Q: What does PET-OMat-S (machine-learned potential) give for PtCuIn4 in I422, No. 97?
A: The unit cell volume is 246.9 Å³ and the number of atoms in the cell is 12.

Q: What does r²SCAN give for monoclinic Cu6Sn5?
A: The unit cell volume (Z = 4) is 777.3 Å³.

Task: estimate the r2SCAN+rVV10 result for Ta4S9 in Pmma, No. 51.
Answer: unit cell volume (26 atoms) 518.4 Å³

Q: What does PBEsol give for NaI in Fm-3m?
A: The unit cell volume (Z = 4) is 263.2 Å³.

Q: What does SevenNet-0 (machine-learned potential) give for ZnMoN2 in P63/mmc, No. 194?
A: The unit cell volume is 77.48 Å³, the number of formula units Z is 2 and the volume per atom is 9.685 Å³.

Q: What does r²SCAN give for CrNiIrPt in Pmmm, No. 47?
A: The unit cell volume (4 atoms) is 53.02 Å³ and the volume per atom is 13.26 Å³.

Q: What does PBE give for EuAuCd in Pnma, No. 62?
A: The unit cell volume (Z = 4) is 304.8 Å³.

Q: What does PET-OMat-S (machine-learned potential) give for NiZnAl in Imma, No. 74?
A: The unit cell volume (12 atoms) is 181.0 Å³.